ordered Sc0.75Ga0.25N (Cm) was studied in DFT-PBEsol (remark: doubtful: the cell and its end members may not have kept one structure), where its energy of mixing from GaN and ScN in the P63mc structure equals 107.3 meV/atom.